First-principles data

Rh5 W1 [P-62m, hexagonal]
functional: PBEsol
resistivity times mean free path, ρλ (in the basal plane): 10.39 10⁻¹⁶ Ω m²
resistivity times mean free path, ρλ (along c): 5.127 10⁻¹⁶ Ω m²
Poisson's ratio (Hill average): 0.303
longitudinal speed of sound in a polycrystal: 5.965 km/s
transverse speed of sound in a polycrystal: 3.173 km/s
elastic Debye temperature: 440.4 K

BaCu2Ni [R3m]
functional: r2SCAN
resistivity times mean free path, ρλ (in the basal plane): 10.12 10⁻¹⁶ Ω m²
resistivity times mean free path, ρλ (along c): 32.07 10⁻¹⁶ Ω m²

Nb2 V1 Zn1 [P4/mmm, tetragonal]
functional: PBEsol
resistivity times mean free path, ρλ (in the basal plane): 7.640 10⁻¹⁶ Ω m²
resistivity times mean free path, ρλ (along c): 11.17 10⁻¹⁶ Ω m²